Calculated properties

When MoO$_3$-II (P2$_1$/m) is calculated with r²SCAN, the high-frequency dielectric constant is 4.80, the lowest zone-center optical phonon frequency is 91 1/cm and the max. Gamma-point phonon frequency (incl. LO/TO splitting) is 1062 1/cm. Measurements on MoO3 (Pnma) find an electronic permittivity of 5.7. When GeTa$_2$O$_7$ (C2) is calculated with GGA-PBE, the net magnetic moment μ is 0.0 μB per atom. We ran r²SCAN on K$_5$Pd$_2$As$_2$ (Cmcm) and found that its current spin polarisation (positive for majority spin) is 0.0 % and its plasma frequency anisotropy ω$_p$,max/ω$_p$,mid is 3.2. We ran PBE+D3(BJ) on a neutral vacancy on the iodine sublattice (next to 2 Hg) in CdHg$_3$I$_8$ (P$\bar{4}$2m) (24-atom supercell) and found that its computed largest energy gap near the Fermi level is 1.095 eV and its computed energy gap between occupied and unoccupied states is 0.000 eV. When Ag (shear strain of +1.5% between the [110] and [001] directions) is calculated with GGA-PBE (remark: doubtful), the D(E) averaged from about 0.2 eV below to about 0.2 eV above E$_F$ is 0.262 states/eV per atom. We ran r²SCAN on Li2MgCdP2 (P-4m2) and found that its formation energy is -0.7 eV/atom. We ran GGA-PBEsol on Hf$_3$ZrC$_2$N$_2$ (Pm) and found that its unit-cell edge length a is 5.593 angstrom, its cell parameter along the b axis is 3.231 angstrom, its cell length c is 5.594 angstrom, its ρ is 11.82 g/cm3, its average nearest-neighbor distance ⟨d$_{NN}$⟩ is 2.271 angstrom and its angle β between the conventional lattice vectors a and c is 109.4 degrees. When antifluorite PtK2Cl6 (Fm-3m) (start: r²SCAN) is calculated with GW (G₀W₀@r²SCAN), the computed E$_g$ is 4.2 eV. We ran r²SCAN on CsTlO$_2$ (I4/mcm) and found that its static relative permittivity is 12. We ran r²SCAN on ScCrH$_4$ (P4/mmm) (spin polarisation off) and found that its computed E$_g$ is 0.0 eV. We ran GGA-PBE on K$_2$Mn$_2$S$_3$ (P2$_1$/m) and found that its volume is 26 Å3/atom. We ran HSE06 on CaTiN$_2$ (Pmmn) and found that its computed E$_g$ is 1.8 eV. When KPt$_2$P$_2$ (I4/mmm) is calculated with r²SCAN, the ρ is 7.48 g/cm3, the atomization energy per atom is 4.34 eV/atom and the density of states at the Fermi level is 0.40 per eV per atom. When wurtzite GeC (P63mc) is calculated with B3LYP, the computed E$_g$ is 4.1 eV. We ran r²SCAN+D4 on Si2H3IF4 (R3m) and found that its volume is 20 Å3/atom. We ran GGA-PBEsol on monoclinic RbTaO$_3$ (ε_[010] = +2.4%, uniaxial) (remark: doubtful) and found that its m$_h$* (harmonic average over directions) is 5.259 m_0.